{"formula": "GaAlN2", "sg": "P4/mmm", "case": "+1.5% uniaxial strain along [110]", "xc": "GGA-PBEsol", "VRH shear modulus G [GPa]": 179.0, "E_VRH [GPa]": 430.5, "strain energy per atom [meV atom⁻¹]": 1.630, "νH": 0.203, "longitudinal acoustic velocity (polycrystalline average) [km s⁻¹]": 9.107}
{"formula": "antiperovskite PbEu3O", "xc": "r²SCAN", "volume per atom [Å3/atom]": 25.5}
{"formula": "ordered Sr0.5Ca0.5Al2As2", "sg": "P-3m1, trigonal", "case": "temperature: 300, grain: 50", "xc": "r2SCAN+rVV10", "lattice thermal conductivity along the most conductive direction at 300 K (BTE, r2SCAN) [W/(m K)]": 12.34, "κL (avg., isotopically pure, 300 K, r2SCAN-BTE) [W/(m K)]": 10.70, "four-phonon scattering fraction for heat-carrying modes at 300 K from the Boltzmann transport equation with r2SCAN [%]": 7, "mean free path above which phonons carry half of the heat at 300 K (Boltzmann transport, r²SCAN) [nm]": 44.7, "fraction of lattice thermal conductivity κL retained in 50 nm grains at 300 K in r2SCAN with van der Waals interactions [%]": 49}
{"formula": "hcp rhenium", "case": "(0001)-plane biaxial strain: +1.2%", "xc": "GGA-PBEsol", "average DOS within approximately ±0.2 eV of the Fermi level [states/eV per atom]": 0.849, "⟨vF⟩ [10⁵ m/s]": 4.747, "free-carrier plasma energy averaged over all directions [eV]": 7.484, "basal-plane Drude plasma energy ħω_p [eV]": 6.897, "Drude plasma frequency for light polarized along c [eV]": 8.538, "directionally averaged resistivity–mean free path product [10⁻¹⁶ Ω m²]": 5.780}
{"formula": "yttrium platinum antimonide", "sg": "F-43m, cubic", "xc": "r2SCAN+rVV10", "ρ_calc [g/cm^3]": 9.55, "formation energy with respect to competing phases [meV atom⁻¹]": -163, "cohesive energy (E_coh) [eV/atom]": 5.76}
{"formula": "CuO2C2N2", "sg": "C2/m, monoclinic", "xc": "r2SCAN+rVV10", "remark": "the magnetic order is undecided", "max. atomic moment [μ_B]": 0.64, "μ0M [T]": 0.14, "energy of the lowest non-ferromagnetic order relative to the ferromagnetic state [meV per magnetic atom]": 0.0}
{"formula": "Ba2MnZn2As2O2", "sg": "I4/mmm", "xc": "r²SCAN", "ρ_calc [g/cm^3]": 6.13, "cohesive energy (E_coh) [eV/atom]": 3.96, "DOS(EF) [per eV per atom]": 0.05}
{"formula": "BiCsBr6", "sg": "R-3, rhombohedral", "xc": "r2SCAN+rVV10", "ρ_calc [g/cm^3]": 4.96, "formation energy with respect to competing phases [meV atom⁻¹]": 146, "cohesive energy (E_coh) [eV/atom]": 2.35}
{"formula": "CaBr2Cl4", "sg": "P2/m", "xc": "r²SCAN", "ρ_calc [g/cm^3]": 2.70, "formation energy with respect to competing phases [meV atom⁻¹]": 72, "cohesive energy (E_coh) [eV/atom]": 2.57}
{"formula": "AgLi3Te2", "sg": "Ibam, orthorhombic", "xc": "r²SCAN", "E_form [eV/atom]": -0.91}
{"formula": "ordered Sc0.5In0.5N", "sg": "R-3m, rhombohedral", "case": "strained +5.4% in shear between [0001] and [1-100]", "xc": "GGA-PBEsol", "VRH shear modulus G [GPa]": 110.1, "E_VRH [GPa]": 277.7, "strain energy per atom [meV atom⁻¹]": 9.106, "tangential stress [GPa]": 4.561, "νH": 0.261}
{"formula": "Cs2NiI6", "sg": "Fm-3m", "xc": "HSE", "calculated bandgap energy [eV]": 0.26}